First-principles data

| Compound | Theory | Remark | Result |
|---|---|---|---|
| rock-salt MgO(100)/rhombohedral CuGaO2(01-12) stack | r2SCAN+rVV10 | - | work of separation 1.59 J m⁻²; shortest film–substrate distance 1.98 angstrom; interface dipole potential -1.71 eV |
| hexagonal BeO(11-20)/cubic HfN(100) stack | r2SCAN+rVV10 | this method missed its lab check | out-of-plane static permittivity of the film's bulk crystal 6.71; electronic contribution to the film material's bulk dielectric constant along the normal 2.95 |
| D022 NbGa3(112)/rhombohedral GeSb2Te4(0001) stack | r2SCAN+rVV10 | - | shortest film–substrate distance 2.83 angstrom |
| perovskite RhSmO3 | r²SCAN | - | formation energy from the elements -2.40 eV/atom |